Calculated properties

crystal  space group  system  theory  50% thermal conductivity accumulation frequency at 100 nm grain size [1/cm]  90% thermal conductivity accumulation frequency at 100 nm grain size [1/cm]
tetragonal Ga2CuAsS2  I-4m2  at 300 K  DFT-r2SCAN  65  126
tetragonal BaGe2As2  P4_2mc  at 600 K  r2SCAN+rVV10  34  95
SrRuO4  I41/amd  at 300 K  DFT-r2SCAN  54  128
orthorhombic MoO2F2  Cmcm  at 600 K  r2SCAN+rVV10  123  913
tetragonal RuGaSbO6  P4_2nm  at 300 K  DFT-r2SCAN  129  259
trigonal ordered W0.5Mo0.5SeS  P-3m1  at 300 K  r2SCAN+rVV10  105  144
rhombohedral RuY6O12  R-3  at 600 K  DFT-r2SCAN  69  288
Ca5MnSe6  C2/m  at 300 K  r2SCAN+rVV10  68  159
orthorhombic VCuRb2S4  Fddd  at 600 K  r2SCAN+rVV10  44  153
orthorhombic Y3La5O12  I2_12_12_1  at 300 K  DFT-r2SCAN  57  131
Cu3VSe2S2  Cmm2  at 300 K  DFT-r2SCAN  52  83
cubic VCu3Se4  P-43m  at 600 K  DFT-r2SCAN  45  78
Ag2ZnSiTe4  I-4  at 300 K  r2SCAN+rVV10  32  88
orthorhombic SnCa2S4  Cmmm  at 600 K  r2SCAN+rVV10  85  204
BaBi6O4(PO4)4  P-1  at 300 K  DFT-r2SCAN  46  359
MgMnF6  R-3  at 600 K  r2SCAN+U  81  335
Tb3WO6(BO3)  P63  at 300 K  DFT-r2SCAN  57  204
rhombohedral LaAl3B4O12  R32  at 300 K  DFT-r2SCAN  129  294
Pr2O3  Ia-3  at 300 K  DFT-r2SCAN  63  138
rhombohedral In4MnAgS8  R3m  at 300 K  DFT-r2SCAN  38  122